r2SCAN+rVV10 run on Ag2HgSiSe3S [Cm] finished: unit cell volume (Z = 2) = 387.8 Å³, volume per atom = 24.24 Å³
PET-OMAD-S (machine-learned potential) run on LuAuGe [P63mc] finished: unit cell volume = 116.9 Å³, number of formula units Z = 2
r2SCAN run on hexagonal CeTeF [P6_3/mmc] finished: unit cell volume (6 atoms) = 140.3 Å³
r2SCAN run on monoclinic Ag3PoF7 [Cm] finished: unit cell volume (22 atoms) = 339.9 Å³
r2SCAN run on monoclinic Rh2TiTe4 [C2/m] finished: unit cell volume (Z = 2) = 332.6 Å³
r2SCAN run on tetragonal Cu3Ag [P4/nmm] finished: unit cell volume (8 atoms) = 103.5 Å³
r2SCAN run on tetragonal MnAlN2 [I-42d] finished: unit cell volume = 174.6 Å³, number of atoms in the cell = 16, volume per atom = 10.91 Å³
r2SCAN run on hexagonal Ti4InN3 [P6_3/mmc] finished: unit cell volume = 189.7 Å³, number of formula units Z = 2